Simulation summary

K2InGaSn4 (space group Cc) by r²SCAN -> unit cell volume 980.2 Å³, number of formula units Z 4
Ni8Ge3Si (space group Pmm2) by r²SCAN -> unit cell volume 135.7 Å³, number of atoms in the cell 12
Mo4Te7Se (space group Cm) by rev-vdW-DF2 -> unit cell volume 594.5 Å³, number of formula units Z 2
HoCoNi2B2 (space group Cmmm) by r²SCAN -> unit cell volume 129.1 Å³, number of formula units Z 2
zirconium diselenide (space group P-3m1) by vdW-DF-cx -> unit cell volume 73.76 Å³, number of atoms in the cell 3
MnSbO2F2 (space group C2/c) by PBE+U -> unit cell volume (Z = 4) 333.8 Å³, volume per atom 13.91 Å³
CsLiNb2O6 (space group R32) by MACE-MPA-0 (machine-learned potential) -> unit cell volume (hexagonal axes) 410.6 Å³, number of formula units Z 3, volume per atom 13.69 Å³
Mn3Ir (space group Pm-3m) by optB86b-vdW -> unit cell volume 46.40 Å³, number of atoms in the cell 4
GaAlSb2 (space group Pmm2) by PET-OMAD-S (machine-learned potential) -> unit cell volume 345.9 Å³, number of atoms in the cell 12
Hf3Ni2Ge4 (space group C2/m) by GGA-PBEsol -> unit cell volume 284.8 Å³, number of atoms in the cell 18, volume per atom 15.82 Å³
Si3Ge7 (space group R3m) by PET-OMAD-S (machine-learned potential) -> unit cell volume (hexagonal axes) 655.5 Å³, number of atoms in the cell 30
NbMo2 (space group P-3m1) by GGA-PBEsol -> unit cell volume (3 atoms) 47.81 Å³